Crystal & Space group & System & Theory & Result \\
\hline
PdNbTaTi & F$\bar{4}$3m & - & DFT (r2SCAN) & reflectance at 450 nm 65 %; reflectance at 550 nm 73 %; reflectance at 633 nm 62 %; reflectance at 650 nm 62 % \\
EuFe4Sb12 & Im-3 & - & DFT (r2SCAN) & incompressibility 73 GPa \\
BeCN$_{2}$ & I$\bar{4}$m2 & Sc atom occupying a Be lattice site & r2SCAN with HSE06 band edges & zero-phonon line (ZPL) for hole capture at q = 0 3.04 eV; d$_{FC}$ (hole capture, initial charge state 0) 1.00 eV; mean phonon energy E$_{ph}$ for capture of a hole by the 0 charge state 95 meV; lower bound on the Huang–Rhys factor S for hole capture in charge state 0 10.5; classical energy barrier for hole capture by multiphonon emission at charge 0 1.04 eV; free-to-bound emission peak (radiative hole capture, initial q = 0) 2.04 eV \\
Rh$_{2}$FeTi & P4/mmm & - & DFT (r2SCAN) & EFG V$_{zz}$ (Rh) -6.76 ×10²¹ V/m²; asymmetry parameter of the electric field gradient at Rh 0.84 \\
Zn$_{6}$Co & Fm$\bar{3}$m & - & DFT (r2SCAN) & elastic stiffness constant C$_{11}$ 129 GPa; elastic stiffness constant C$_{12}$ 91.3 GPa; elastic stiffness constant C$_{44}$ 69.1 GPa \\
Au$_{4}$RbCs$_{3}$ & Pmmm & - & DFT (r2SCAN) & formation energy relative to the convex hull 14 meV atom⁻¹; cohesive energy E$_{c}$ 2.40 eV atom⁻¹; calculated density 6.96 g/cm3; formation energy with SOC -0.281 eV atom⁻¹ \\
Ca5MgNi4 & C2/m & - & DFT (r2SCAN) & spectral extent of optical hyperbolicity 0.00 eV; absorptive part ε$_{2}$ of the interband dielectric function averaged from 800 to 2500 nm 27 \\
InAuS & P2$_{1}$/c & at 300 kelvin & DFT (r2SCAN) & median velocity of phonons carrying heat along the worst-conducting direction 0.96 km s⁻¹; median lifetime of phonons carrying heat along the worst-conducting direction 100 ps \\